Simulation summary

compound; space group; theory; result
In2AlP2As; No. 8; r2SCAN; "volume of the conventional unit cell (Z = 2) 295.3 Å³; volume per atom 24.61 Å³"
KCuS; No. 62; HSE06; "volume of the conventional unit cell (Z = 4) 363.6 Å³; volume per atom 30.30 Å³"
Be2TeSe; No. 122; r2SCAN+rVV10; volume of the conventional unit cell (16 atoms) 313.8 Å³
CuNI; No. 58; r2SCAN; "volume of the conventional unit cell 298.4 Å³; number of formula units Z 4"
Cd3HgO4; No. 12; PBE; "volume of the conventional unit cell (16 atoms) 230.9 Å³; volume per atom 14.43 Å³"
Li2GaBO4; No. 20; r2SCAN; "volume of the conventional unit cell 292.2 Å³; number of atoms in the cell 32"
Ti3MoSi4; No. 36; r2SCAN; "volume of the conventional unit cell 463.3 Å³; number of atoms in the cell 32; volume per atom 14.48 Å³"
CsAgMgTe2; I-4m2; r2SCAN+rVV10; volume of the conventional unit cell (10 atoms) 328.8 Å³
SrAl2SnO6; No. 155; PBEsol; volume of the conventional unit cell (hexagonal axes, Z = 3) 310.4 Å³
α-tantalum hemicarbide; No. 164; PBEsol; "volume of the conventional unit cell 40.92 Å³; number of atoms in the cell 3"
Sn3Pb2Si3; No. 156; PBEsol+D3(BJ); "volume of the conventional unit cell 236.7 Å³; number of atoms in the cell 8"
Hf4NiPd7Sn4; P-43m; BEEF-vdW; "volume of the conventional unit cell 287.1 Å³; number of formula units Z 1"